Calculated properties

formula, symmetry, case, functional, remark, result
NaBeAs, P63/mmc, temp. 300 K, r²SCAN, -, median MFP of heat-carrying phonons 29 nm; thermal-conductivity-weighted median phonon group velocity 3.1 km s⁻¹; median lifetime of heat-carrying phonons 9.2 ps
HfZr2Fe9, R-3m, -, r²SCAN, -, maximum ρλ over the transport axes 27.0 ×10⁻¹⁶ Ω m²; current spin polarization 8 %
LaGeH(130) surface, Cmcm, -, r²SCAN, -, surface formation energy 0.94 J/m^2
La3BiSe3, C2/m, -, AM05, doubtful: it includes the strain energy of another functional's geometry, ΔH_f -1.63 eV per atom
Co3SnN, Fd-3m, -, r²SCAN, -, largest local spin moment inside an integration sphere 0.82 Bohr magnetons; energy of the lowest competing magnetic order relative to the lowest altermagnetic order -44 meV per magnetic atom
YBiS, P4/nmm, -, r2SCAN+rVV10, -, Y–S nearest-neighbor distance 2.68 Å; nearest-neighbour Bi–Bi distance 3.31 Å
Ag2NiF4, Pbam, at 300 K, r2SCAN+U, -, "median v_g of heat-carrying phonons along the direction of lowest κ 1.2 km s⁻¹; median phonon lifetime (heat-carrying modes, minimum-κ direction) 5.4 ps"
NbV3Mo2Si2, Pmm2, +0.5% [010] uniaxial strain, MACE-MPA-0 (machine-learned potential), -, "strain energy per atom 0.379 meV atom⁻¹; uniaxial stress (+ tensile, − compressive) 1.672 GPa"
RhSnTe, P21/c, at 300 K, r²SCAN, -, phonon frequency below which 50% of the heat is carried for a grain size of 100 nm 69 cm-1; phonon frequency below which 90% of the heat is carried for a grain size of 100 nm 138 cm-1
SrCaAu4Zn2, R-3m, -, r²SCAN, -, strontium 4d density of states at the Fermi energy per eV per strontium atom 0.47; calcium 3d density of states at the Fermi energy per eV per calcium atom 0.31; gold 5d density of states at the Fermi energy per eV per gold atom 0.050; zinc 3d density of states at the Fermi energy per eV per zinc atom 0.005
Ni2Ta9S6, P-62m, dilute F on the S site (FS), r²SCAN, -, enthalpy of solution at saturation 1.65 eV; volume change -4.3 Å³ per solute atom
alpha-quartz SiO2, P3221, vacancy of O next to a vacancy of Si, HSE06, a lower state of v_O–v_Si(+2) may be missing; v_O–v_Si(+2) may not be converged, E_bind (positive means attraction) for E_F at the VBM 3.62 eV
SrMgZn2, Amm2, -, WC, -, density of states within about 0.2 eV of the Fermi energy 0.507 states/eV per atom; Fermi-surface average of v_F 5.897 10⁵ m/s
FeCr2O4, I41/amd, -, r2SCAN+U, -, average Bader volume of Fe 11.4 Å3; average Bader volume of Cr 7.7 Å3; average Bader volume of O 11.8 Å3
KUSe4, C2/m, -, r2SCAN+rVV10, -, mass per unit volume 5.68 g/cm3; decomposition energy ΔE_d (compound minus competing phases) 63 meV atom⁻¹; cohesive energy 4.12 eV per atom
IrI2Br, C2/m, -, r2SCAN+rVV10 shifted to the HSE06 gap, -, calculated blueshift of the absorption onset from the bandgap 0.28 eV; photon energy at which the direct absorption coefficient reaches 10 μm⁻¹ 2.84 eV; α_direct at λ = 589 nm 0.00 per μm; ideal solar cell efficiency for a 0.5 μm thick absorber with direct absorption only 10.7 %